Calculated properties

DFT (r2SCAN) gives orthorhombic Ag$_2$Pt$_3$ (Cmcm) a volume of the conventional unit cell of 639.6 Å³ and a number of atoms in the cell of 40.

MACE-MPA-0 (machine-learned potential) gives rhombohedral Pd$_2$ScSn$_2$Ta (R3m) a unit cell volume (hexagonal axes, 18 atoms) of 374.3 Å³.

SCAN predicts that hexagonal As$_2$AuCuSr$_2$ (P$\bar{6}$m2) has a cell volume of 140.9 Å³ and a number of atoms in the cell of 6.

DFT (PBEsol) gives cubic TeZn (F$\bar{4}$3m) a volume of the unit cell of 223.2 Å³, a number of atoms in the cell of 8 and a volume per atom of 27.90 Å³.

DFT (PBE) gives zircon-type ScAsO4 (I41/amd) a volume of the unit cell of 288.2 Å³ and a number of formula units Z of 4.

r2SCANh gives monoclinic BaBiO$_3$ (C2/m) a unit cell volume (Z = 4) of 328.4 Å³.

HSE12 predicts that orthorhombic CdPd$_2$Pt$_2$ (Immm) has a volume of the conventional unit cell (Z = 2) of 157.5 Å³.

N12 gives LaPt2Zn2 (I4/mmm) a conventional cell volume of 190.8 Å³, a number of formula units Z of 2 and a volume per atom of 19.08 Å³.

MS-PBEl gives rhombohedral Ga$_2$LiSc (R$\bar{3}$m) a conventional cell volume (hexagonal axes) of 213.2 Å³ and a number of atoms in the cell of 12.

PET-OMat-S (machine-learned potential) gives tetragonal SbTeU (P4/nmm) a volume of the unit cell (6 atoms) of 169.2 Å³.

DFT (r2SCAN) gives LaCaNi4In2 (P-6m2) a unit cell volume of 159.2 Å³ and a number of formula units Z of 1.

DFT (r2SCAN) predicts that tetragonal Ge$_2$Pd$_2$Th (I4/mmm) has a unit cell volume (10 atoms) of 189.3 Å³.